tetragonal Sc4Pt3In (space group P4/mmm, No. 123) / DFT (r2SCAN) / colour CIELAB (L*) 65 / colour CIELAB (a*) 12 / colour CIELAB (b*) 10 / colour CIELAB (C*) 16